Calculated properties

crystal, space group, theory, g(EF) [per eV per atom]
Al11Y3, "Immm, No. 71", DFT-r2SCAN, 0.29
Sc2HfPd3, Cmmm, DFT-r2SCAN, 0.73
Nb2Hf2C3, "C2/m, No. 12", DFT-r2SCAN, 0.30
Sr2Cu4AsP3, P-4m2, DFT-r2SCAN, 0.33
PbCaLi, "P-6m2, No. 187", DFT-r2SCAN, 0.33
Au3PdY2, "Pmm2, No. 25", DFT-r2SCAN, 0.52
Np2CoRbS4, "Cmcm, No. 63", DFT-r2SCAN, 0.20
Sn2Al3AuLa3, "P-62m, No. 189", DFT-r2SCAN, 0.48
PtPd8Ge2, "C2/m, No. 12", DFT-r2SCAN, 0.53
CuPtTe4, P2/m, r2SCAN+rVV10, 0.53
Zr5Co4Ni, P4/mmm, DFT-r2SCAN, 0.73
Au2ScGe, "Cmcm, No. 63", DFT-r2SCAN, 0.36
Cu12Hf, "I4/mmm, No. 139", DFT-r2SCAN, 0.37
Al2ZnMo, "I4/mmm, No. 139", DFT-r2SCAN, 0.070
PtV3Zr2, "P6_3/mmc, No. 194", DFT-r2SCAN, 0.71
Ni2Ta, "I4/mmm, No. 139", DFT-r2SCAN, 0.39
Ga2IrRhLi4, "P-4m2, No. 115", DFT-r2SCAN, 0.29
RhNi2Co5, "Pmmn, No. 59", DFT-r2SCAN, 0.55
GaIn4Pd, "I4_1/amd, No. 141", DFT-r2SCAN, 0.35
Zn3Pd4Ni, "P4/mmm, No. 123", DFT-r2SCAN, 0.49
Al3Co2Mg, "P4/mmm, No. 123", DFT-r2SCAN, 0.33
Au3MgSr2Ge4, "P-4m2, No. 115", DFT-r2SCAN, 0.33
Ir5La2B2, "R-3m, No. 166", DFT-r2SCAN, 0.29
Ga4IrZr, "Cmcm, No. 63", DFT-r2SCAN, 0.32
SnIr2La4, "Cmcm, No. 63", DFT-r2SCAN, 0.75
LaPdAuSn2, I-4m2, DFT-r2SCAN, 0.38
ZnV4C2Sb, "P-6m2, No. 187", DFT-r2SCAN, 0.47
YPdGa2, Cmcm, DFT-r2SCAN, 0.38
Ni4Hf2ScGe4, "Immm, No. 71", DFT-r2SCAN, 0.54
Sn2AsS, "R-3m, No. 166", DFT-r2SCAN, 0.49
La3NiWO6S3, P63/m, DFT-r2SCAN, 0.086
NiZnSi, P4/nmm, DFT-r2SCAN, 0.47